Task: estimate the r²SCAN result for Mn5SSe3Te (R3m, rhombohedral) (remark: not the ground state).
Answer: total magnetic moment 25.00 μB/formula unit

Task: estimate the r²SCAN+rVV10 result for ZrSeS (P3m1).
Answer: total magnetic moment 0.00 μB/formula unit

Task: estimate the r²SCAN result for AsNb2Se2 (P63/mmc, hexagonal).
Answer: total magnetic moment 0.00 μB/formula unit

Q: What does r²SCAN+U give for Co3O6Te (R3, rhombohedral)?
A: The total magnetic moment is 0.00 μB/formula unit.

Task: estimate the r²SCAN result for BPS4 (I222, orthorhombic).
Answer: total magnetic moment 0.00 μB/formula unit

Q: What does r²SCAN+SOC give for RbTiBr3 (P63/mmc) (remark: other calculations of this phase find no net moment)?
A: The total magnetic moment is 1.41 μB/formula unit.

Q: What does r²SCAN+U+rVV10 give for O5W2 (P2/m, monoclinic)?
A: The total magnetic moment is 0.00 μB/formula unit.

Q: What does r²SCAN give for Sc3B2 (P-6m2) (remark: the magnetic order is undecided)?
A: The total magnetic moment is 1.10 μB/formula unit.

Task: estimate the GGA-PBEsol result for MnPdTe4 (P2/m, monoclinic).
Answer: total magnetic moment 2.46 μB/formula unit

Task: estimate the r²SCAN result for AlNbRh2 (P4/mmm, tetragonal).
Answer: total magnetic moment 0.00 μB/formula unit

Task: estimate the rev-vdW-DF2 result for AsCo3Mn3PSb (P-6, hexagonal) (remark: another spin order may be lower).
Answer: total magnetic moment 9.47 μB/formula unit

Task: estimate the r²SCAN result for LiO4Re (P3121, trigonal).
Answer: total magnetic moment 0.00 μB/formula unit